DFT (r2SCAN) predicts that orthorhombic LaNiOs (space group No. 74) has a total spin moment (SOC included) of 0.11 μB per formula unit. r2SCAN+rVV10 gives triclinic I10IrY6 (space group No. 2) a total spin moment (SOC included) of 0.95 μB per formula unit. DFT (r2SCAN) gives Tl2BiW3O12 (space group R-3m) a total spin moment (SOC included) of 0.71 μB per formula unit. DFT (r2SCAN) gives orthorhombic CuLi7N4Yb2 (space group No. 44) a total spin moment (SOC included) of 0.10 μB per formula unit.